Simulation summary

- chalcopyrite GaAlP2: DFT-PBEsol unit cell volume 324.8 Å³, number of formula units Z 4
- K3P in P63/mmc: DFT-r2SCAN unit cell volume (8 atoms) 280.1 Å³
- Ba2SrFeO6 in I4/m: PET-OMat-S (machine-learned potential) unit cell volume 309.6 Å³, number of atoms in the cell 20
- Ce(CO3)F in P-62m: DFT-r2SCAN unit cell volume 219.1 Å³, number of atoms in the cell 18
- Li2BiAsF12 in No. 2: DFT-r2SCAN unit cell volume (16 atoms) 200.5 Å³
- LiH6I in No. 71: r2SCAN+rVV10 unit cell volume 256.2 Å³, number of atoms in the cell 16, volume per atom 16.01 Å³
- ordered Hf0.5Zr0.5O2 in No. 88: DFT-PBE unit cell volume (24 atoms) 274.5 Å³
- rhombohedral mercury titanate in No. 161: DFT-r2SCAN unit cell volume (hexagonal axes, Z = 6) 345.9 Å³
- PtNi4CuAl4 in No. 38: PET-OMat-S (machine-learned potential) unit cell volume 248.9 Å³, number of atoms in the cell 20
- K2Hf4Cr2O13 in No. 12: PBE+U unit cell volume 602.7 Å³, number of atoms in the cell 42, volume per atom 14.35 Å³
- CaNi3 in No. 166: DFT-PBE unit cell volume (hexagonal axes) 527.0 Å³, number of atoms in the cell 36, volume per atom 14.64 Å³
- YInSe2 in No. 160: DFT-r2SCAN unit cell volume (hexagonal axes) 346.0 Å³, number of atoms in the cell 12, volume per atom 28.83 Å³